Calculated properties

hybrid DFT (HSE06) gives the Si 2p3/2 core level of Zn2SiO4-III in Pnma a binding energy relative to the valence band maximum of 98.40 eV.
DFT (r2SCAN) predicts that the Al–F complex (Al_{Zn}–F_{O}) in IGZO in P2/m, #10 (modeled as an ordered alloy) has a relative energy of the most stable configuration found at 3.85 Å separation (q = +2, closest pair set to zero) of -0.21 eV, a relative energy of the most stable configuration found at 4.44 Å separation (q = +2, closest pair set to zero) of -0.14 eV and a relative energy of the most stable configuration found at 4.95 Å separation (q = +2, closest pair set to zero) of -0.09 eV.
DFT (r2SCAN) predicts that intermetallic UNiGa in P6̄2m, #189 has a G-modulus of 50 GPa.
r2SCAN+rVV10 gives CsAgZrTe3 in P21/m an E_f of -0.97 eV/atom.
hybrid DFT (HSE06) gives AsCuGeS in Pmn2₁, #31 a computed direct gap Eg^dir of 0.42 eV and a computed Eg^SOC of 0.42 eV.
DFT (r2SCAN) gives the rubidium tin oxide Rb₂SnO₂ in P2₁2₁2₁, #19 (300 K) a frequency ω at which the normalized cumulative κL of 100 nm grains reaches 50% of 32 cm-1 and a frequency ω at which the normalized cumulative κL of 100 nm grains reaches 90% of 286 cm-1.
DFT (r2SCAN) predicts that La4CoNi3 in Pmm2 has a N(EF) of 0.75 per eV per atom.
r2SCAN+rVV10 with independent particles and HSE06's gap, at long wavelengths predicts that lithium vanadium disulfide in P6₃/mmc, #194 has an IPA birefringence Δn(0) in the static limit of 0.959 and a static refractive index in the independent-particle approximation of 3.38.